First-principles data

crystal  symmetry  functional  result
orthorhombic LiTaMoO<sub>6</sub>  P2<sub>1</sub>2<sub>1</sub>2, orthorhombic  r2SCAN+rVV10  unit cell volume 206.5 Å³; number of atoms in the cell 18
tetragonal AuGaTe<sub>2</sub>  I-42d, tetragonal  HISS  unit cell volume (16 atoms) 471.6 Å³; volume per atom 29.48 Å³
hexagonal YNiPtGa  P6<sub>3</sub>mc, hexagonal  r2SCAN meta-GGA  unit cell volume 140.5 Å³; number of formula units Z 2; volume per atom 17.56 Å³
orthorhombic BaIr₅Th₄  Cmcm  GGA-PBE  unit cell volume 986.8 Å³; number of atoms in the cell 40